Computed values

ZnTl3K3F8 (space group R-3m) by DFT (r2SCAN) -> electron density of states mass 3.7 m_e, effective density of conduction states at 300 K 1.8e+20 per cm³, distance to the next conduction band 0.25 eV, hole mass 13 m_e, hole density of states mass 11 m_e, effective density of valence states at 300 K 8.9e+20 per cm³
Pb4GdSb3O13 (space group R3m) by DFT (r2SCAN) -> electron density of states mass 0.36 m_e, effective density of conduction states at 300 K 5.3e+18 per cm³, distance to the next conduction band of its spin 1.27 eV, distance to the conduction bottom of the other spin 0.00 eV, hole mass 3.4 m_e, hole density of states mass 6.4 m_e
Tl3Ge2Br7 (space group I4/mmm) by r2SCAN+rVV10 -> electron density of states mass 0.83 m_e, effective density of conduction states at 300 K 1.9e+19 per cm³, distance to the next conduction band 0.00 eV, hole mass 0.13 m_e, hole density of states mass 0.38 m_e, effective density of valence states at 300 K 5.8e+18 per cm³
Cd2HgO2Cl2 (space group C2/m) by DFT (r2SCAN) -> electron density of states mass 0.35 m_e, effective density of conduction states at 300 K 5.2e+18 per cm³, distance to the next conduction band 3.04 eV, hole mass 2.0 m_e, hole density of states mass 3.8 m_e, effective density of valence states at 300 K 1.9e+20 per cm³
Mn4Sm8Ba5O21 (space group I4/m) by r2SCAN+U -> electron density of states mass 3.0 m_e, effective density of conduction states at 300 K 1.3e+20 per cm³, distance to the next conduction band of its spin 0.30 eV, hole mass 20 m_e, hole density of states mass 14 m_e, effective density of valence states at 300 K 1.4e+21 per cm³
TbPbRbCl6 (space group P-31c) by r2SCAN+rVV10 -> electron density of states mass 2.8 m_e, effective density of conduction states at 300 K 1.2e+20 per cm³, distance to the next conduction band 0.00 eV, hole mass 14 m_e, hole density of states mass 19 m_e, effective density of valence states at 300 K 2.1e+21 per cm³
SnNa3K3Br8 (space group R-3m) by r2SCAN+rVV10 -> electron density of states mass 0.91 m_e, effective density of conduction states at 300 K 2.2e+19 per cm³, distance to the next conduction band 0.56 eV, hole mass 2.6 m_e, hole density of states mass 8.0 m_e, effective density of valence states at 300 K 5.7e+20 per cm³
In2ScF5 (space group C2/c) by DFT (r2SCAN) -> electron density of states mass 0.89 m_e, effective density of conduction states at 300 K 2.1e+19 per cm³, distance to the next conduction band 0.65 eV, hole mass 0.79 m_e, hole density of states mass 1.7 m_e, effective density of valence states at 300 K 5.8e+19 per cm³
PaFr2OCl5 (space group I4mm) by r2SCAN+rVV10 -> electron density of states mass 27 m_e, effective density of conduction states at 300 K 3.6e+21 per cm³, distance to the next conduction band 0.20 eV, hole mass 11 m_e, hole density of states mass 14 m_e, effective density of valence states at 300 K 1.4e+21 per cm³
PdZrF6 (space group P-31c) by DFT (r2SCAN) -> electron density of states mass 33 m_e, effective density of conduction states at 300 K 4.7e+21 per cm³, distance to the next conduction band of its spin 0.00 eV, hole mass 17 m_e, hole density of states mass 16 m_e, effective density of valence states at 300 K 1.6e+21 per cm³
TiTmO3Cl (space group C2/m) by DFT (r2SCAN) -> electron density of states mass 7.9 m_e, effective density of conduction states at 300 K 5.6e+20 per cm³, distance to the next conduction band 0.29 eV
X1-thulium oxyorthosilicate by DFT (r2SCAN) -> electron density of states mass 0.52 m_e, effective density of conduction states at 300 K 9.3e+18 per cm³, distance to the next conduction band 0.52 eV
CaAgP (space group P21/m) by DFT (r2SCAN) -> electron density of states mass 0.12 m_e, effective density of conduction states at 300 K 1.1e+18 per cm³, distance to the next conduction band 0.56 eV, hole mass 0.18 m_e, hole density of states mass 0.26 m_e, effective density of valence states at 300 K 3.3e+18 per cm³
LaYO2Se (space group P21/m) by DFT (r2SCAN) -> electron density of states mass 1.6 m_e, effective density of conduction states at 300 K 5.1e+19 per cm³, distance to the next conduction band 0.00 eV, hole mass 0.85 m_e, hole density of states mass 1.3 m_e, effective density of valence states at 300 K 3.8e+19 per cm³
MnTiO3 (space group R-3c) by r2SCAN+U -> electron density of states mass 4.9 m_e, effective density of conduction states at 300 K 2.7e+20 per cm³, distance to the next conduction band of its spin 0.00 eV, hole mass 6.3 m_e, hole density of states mass 8.3 m_e, effective density of valence states at 300 K 6e+20 per cm³
Bi6MgO15P2 (space group C2) by DFT (r2SCAN) -> electron density of states mass 0.90 m_e, effective density of conduction states at 300 K 2.1e+19 per cm³, distance to the next conduction band 0.38 eV, hole mass 15 m_e, hole density of states mass 9.2 m_e, effective density of valence states at 300 K 7e+20 per cm³